Calculated properties

NbPd9Al2 (P4/mmm) by r2SCAN -> mean atomic volume 14.8 A^3/atom
monoclinic Rb6AlAs3 (#11) by r2SCAN+rVV10 -> formation energy relative to the convex hull 0.0 meV per atom, E_coh 2.38 eV/atom, mass density 3.75 g/cm3
orthorhombic IrCo2Cu2Al (#44), at 6 GPa by PBEsol+DMFT -> largest screened d-shell local moment in the paramagnetic phase 0.865 μB, largest instantaneous d-electron local moment 1.575 μB, mass enhancement factor 2.297
monoclinic Re3P4 (#12) by r2SCAN -> ΔH_f -0.43 eV/atom